ZrZn2Sn [P4/mmm], (111) surface; RPBE (remark: on (111), O next to Zr, H to Zn and Zr); activation barrier Ea for dissociating gaseous H2O on the surface, calculated with the RPBE functional: 0.36 eV; RPBE energy barrier for H2O dissociation from the molecularly adsorbed state: 0.81 eV; H2O dissociation TS energy (RPBE): 0.36 eV; RPBE dissociative adsorption energy of H2O (adjacent fragments): -0.85 eV